Simulation summary

We ran Stillinger-Weber (force field) on ordered Cd₀.₇₅Hg₀.₂₅S₀.₇₅Te₀.₂₅ (space group Pmm2) and found that its unit cell volume is 214.9 Å³ and its number of atoms in the cell is 8. We ran PBEsol on CoNi2Al3 (space group P-3m1) and found that its conventional cell volume (6 atoms) is 69.55 Å³ and its volume per atom is 11.59 Å³. We ran PET-OMAD-S (machine-learned potential) on TlInBi₂ (space group P4/mmm) and found that its unit cell volume (Z = 1) is 116.3 Å³ and its volume per atom is 29.07 Å³. We ran PBEsol on MgZrCu4 (space group F-43m) and found that its unit cell volume (Z = 4) is 338.2 Å³. We ran PBE+D3(BJ) on BaO (space group P4/nmm) and found that its unit-cell volume is 82.66 Å³ and its number of formula units Z is 2. We ran PBEsol on In2Ga2P3As (space group Pm) and found that its cell volume V is 187.0 Å³, its number of atoms in the cell is 8 and its volume per atom is 23.37 Å³. We ran HSE06 on Lu2Hf2O7 (space group Ama2) and found that its cell volume is 554.0 Å³ and its number of formula units Z is 4. When MgHfTiO₅ (space group Amm2) is calculated with MACE-MPA-0+D3(BJ) (machine-learned potential), the conventional cell volume is 396.8 Å³ and the number of formula units Z is 4. When V3W (space group Immm) is calculated with PBEsol, the unit cell volume (8 atoms) is 109.1 Å³ and the volume per atom is 13.64 Å³. When Ti₂BiSb₃ (space group Fmm2) is calculated with MACE-MPA-0 (machine-learned potential), the volume of the conventional unit cell is 533.4 Å³ and the number of formula units Z is 4. When KSm(SO₄)₂·H₂O (space group P2₁/c) is calculated with r²SCAN, the unit-cell volume is 763.8 Å³ and the number of formula units Z is 4. We ran r2SCAN+U on CsNi2F6 (space group Fd-3m) and found that its conventional cell volume (Z = 8) is 1048 Å³.